triclinic Sn3PtSSe7 (P1), substitutional Te on the Se site (site 7 of 7), site fraction 1/14 / HSE06 hybrid DFT / computed largest energy gap near the Fermi level 0.755 eV / computed energy separation between the highest filled and lowest empty states 0.755 eV
trigonal Ga3BN3P (P3m1), neutral Ga vacancy (site 3 of 3), 32-atom supercell / HSE06 hybrid DFT (remark: doubtful: the moment doesn't fit the electron count, so bands are partly filled on this k-mesh) / computed largest energy gap near the Fermi level 0.710 eV / computed energy separation between the highest filled and lowest empty states 0.000 eV / total spin moment per cell 1.444 μ_B / maximum spin magnetic moment on a single atom 0.536 μ_B
monoclinic Ca2MnWO6 (P2_1/c), substitutional Mo on the W site, site fraction 1/4 / HSE06 hybrid DFT (remark: not the ground state) / computed largest energy gap near the Fermi level 2.190 eV / computed energy separation between the highest filled and lowest empty states 2.190 eV / total spin moment per cell 20 μ_B / maximum spin magnetic moment on a single atom 4.393 μ_B
monoclinic SrCa5O6 (C2/m), substitutional Na on the Ca site (site 1 of 3), site fraction 1/15 / DD-RSH-CAM / computed largest energy gap near the Fermi level 4.965 eV / computed energy separation between the highest filled and lowest empty states 1.619 eV / maximum spin magnetic moment on a single atom 0.510 μ_B
tetragonal Sr2ZnTe2F2 (P-4m2), substitutional Br on the F site (site 2 of 2), site fraction 1/8 / r2SCAN meta-GGA / computed largest energy gap near the Fermi level 2.136 eV / computed energy separation between the highest filled and lowest empty states 2.136 eV
orthorhombic Al2O3 (aluminum oxide) (Pbcn), substitutional vanadium on the Al site, V doping level: 12.5% / TPSSh / computed largest energy gap near the Fermi level 2.161 eV / computed energy separation between the highest filled and lowest empty states 2.161 eV / total spin moment per cell 2 μ_B / maximum spin magnetic moment on a single atom 1.823 μ_B [measured: undoped Al2O3 (phase not stated): band gap 8.8 eV]
monoclinic Cd4HgSe2Te3 (Cm), substitutional As on the Te site (site 2 of 3), site fraction 1/9 / CAM-B3LYP / computed largest energy gap near the Fermi level 0.919 eV / computed energy separation between the highest filled and lowest empty states 0.000 eV